DFT results

Compound & Symmetry & System & Functional & Result \\
\hline
Ir3Ge & I4/mcm, #140 & (101) slab, 6.6 Å thin film & DFT (r2SCAN) & density of states within about 0.2 eV of the Fermi level 0.822 states/eV per atom \\
niobium subnitride & R-3m, #166 & - & SOGGA & density of states within about 0.2 eV of the Fermi level 0.635 states/eV per atom; mean Fermi velocity 4.487 10⁵ m/s; Drude plasma energy (mean over directions) 5.392 eV; Drude plasma energy (in the basal plane) 5.379 eV; Drude plasma energy (along c) 5.418 eV; resistivity times mean free path, ρλ (mean over directions) 8.629 10⁻¹⁶ Ω m² \\